Simulation summary

Compound  Symmetry  Functional  Result
orthorhombic NaOH·H₂O  Pbca, no. 61  r²SCAN+rVV10  elastic constant (C44) 7.8 GPa; elastic constant (C55) 25.2 GPa; elastic constant (C66) 8.1 GPa
orthorhombic La₂Si₃  Cmcm, no. 63  r2SCAN  elastic constant (C11) 114 GPa; elastic constant (C12) 43.2 GPa; elastic constant (C13) 63.1 GPa; elastic constant (C22) 164 GPa; elastic constant (C23) 46.9 GPa; elastic constant (C33) 133 GPa
tetragonal ScMnCuSi₂  I4̄m2, no. 119  r2SCAN  elastic constant (C11) 181 GPa; elastic constant (C12) 65.6 GPa; elastic constant (C13) 80.2 GPa; elastic constant (C33) 210 GPa; elastic constant (C44) 63.7 GPa; elastic constant (C66) 61.0 GPa
Ba2Sr2Fe4O11  Cmmm  r²SCAN+U  elastic constant (C11) 233 GPa; elastic constant (C12) 82.7 GPa; elastic constant (C13) 107 GPa; elastic constant (C22) 222 GPa; elastic constant (C23) 83.1 GPa; elastic constant (C33) 245 GPa